DFT results

* Ca2Rh4InGe3 (space group P-4m2): DFT-r2SCAN shortest Rh–Ge bond length 2.42 Å, shortest Rh–In bond length 2.60 Å, shortest Ca–Rh bond length 3.20 Å
* K2O11Sb4 (space group C2/m): DFT-r2SCAN shortest Sb–O bond length 1.91 Å, shortest K–O bond length 2.81 Å
* TaCoNi2 (space group Pmmn): DFT-r2SCAN shortest Co–Ni bond length 2.49 Å, shortest Ta–Co bond length 2.55 Å
* ScPt2Si2 (space group P4/nmm): DFT-r2SCAN shortest Pt–Si bond length 2.33 Å, shortest Sc–Si bond length 2.93 Å
* manganese vanadium fluoride MnVF5 (space group C2/c): r2SCAN+U shortest V–F bond length 1.90 Å, shortest Mn–F bond length 2.04 Å
* strontium copper tantalum sulfide Sr2CuTaS5 (space group Cmc21): DFT-r2SCAN shortest Cu–S bond length 2.26 Å, shortest Ta–S bond length 2.36 Å, shortest Sr–S bond length 2.88 Å
* C8H10Br2Cl4N6O2Pd (space group P-1): r2SCAN+rVV10 shortest N–H bond length 1.02 Å, shortest C–H bond length 1.08 Å, shortest C–O bond length 1.21 Å, shortest C–N bond length 1.32 Å, dNN(C–C) 1.36 Å, shortest C–Br bond length 1.88 Å
* Sr2Ni4InSn3 intermetallic (space group P-4m2): DFT-r2SCAN shortest Ni–Sn bond length 2.56 Å, shortest Ni–In bond length 2.62 Å, shortest Sr–Ni bond length 3.34 Å
* ordered Ba0.125Ca0.875 (space group Fm-3m): DFT-r2SCAN shortest Ba–Ca bond length 4.02 Å, dNN(Ca–Ca) 4.02 Å
* Tl3Mn2VTe6 (space group C2/m): r2SCAN+rVV10 shortest V–Te bond length 2.79 Å, shortest Mn–Te bond length 2.81 Å, shortest Tl–Te bond length 3.31 Å
* titanium niobium oxide Ti5NbO12 (space group C2/m): r2SCAN+U shortest Ti–O bond length 1.93 Å, shortest Nb–O bond length 1.98 Å
* La2NiIr3Al4 intermetallic (space group P-4m2): DFT-r2SCAN shortest Ir–Al bond length 2.44 Å, shortest Ni–Al bond length 2.44 Å, shortest La–Ir bond length 3.24 Å
* Hf2Rh (space group Fd-3m): DFT-r2SCAN shortest Hf–Rh bond length 2.70 Å
* CaLaCrTaO6 (space group Pc): r2SCAN+U shortest Ta–O bond length 1.96 Å, shortest Cr–O bond length 2.02 Å, shortest Ca–O bond length 2.29 Å, shortest La–O bond length 2.32 Å
* magnesium cobalt manganese oxide MgCo5MnO12 (space group P1): r2SCAN+U+rVV10 shortest Co–O bond length 1.83 Å, shortest Mn–O bond length 1.87 Å, shortest Mg–O bond length 2.10 Å
* YGaSn intermetallic (space group I41md): DFT-r2SCAN shortest Ga–Sn bond length 2.57 Å, shortest Y–Ga bond length 3.23 Å
* Ba2PdZn3Sn4 (space group P-4m2): DFT-r2SCAN shortest Zn–Sn bond length 2.72 Å, shortest Pd–Sn bond length 2.73 Å, shortest Ba–Pd bond length 3.61 Å
* BeO3Se (space group Pbca): DFT-r2SCAN shortest Be–O bond length 1.59 Å, shortest Se–O bond length 1.68 Å
* lanthanum yttrium sulfide La4Y3S8 (space group C2/m): r2SCAN+rVV10 shortest Y–S bond length 2.77 Å, shortest La–S bond length 2.85 Å
* CuK6O8Si2 (space group P-1): r2SCAN+U shortest Si–O bond length 1.62 Å, shortest Cu–O bond length 1.95 Å, shortest K–O bond length 2.63 Å
* FePd8Al2 (space group Immm): DFT-r2SCAN shortest Pd–Al bond length 2.56 Å, shortest Fe–Pd bond length 2.63 Å
* ordered Ta0.5Nb0.5C (space group P4/mmm): DFT-r2SCAN shortest Nb–C bond length 2.23 Å, shortest Ta–C bond length 2.23 Å
* silver scandium sulfide AgScS2 (space group P3m1): DFT-r2SCAN shortest Ag–S bond length 2.43 Å, shortest Sc–S bond length 2.56 Å
* lanthanum iridium aluminum silicide La3IrAl3Si2 (space group P-62m): DFT-r2SCAN shortest Ir–Al bond length 2.71 Å, shortest Al–Si bond length 2.92 Å, shortest La–Ir bond length 3.00 Å